First-principles data

At the DFT-PBEsol level, YScO3 in Imma shows a unit cell volume (20 atoms) of 246.2 Å³.